Computed values

Calculations on In6P2As3Sb (space group P3m1) with r²SCAN yield a cell volume (12 atoms) of 277.5 Å³ and a volume per atom of 23.12 Å³.
Calculations on AgGa2S3Br (space group Cm) with DFT-LDA yield a cell volume of 308.8 Å³ and a number of formula units Z of 2.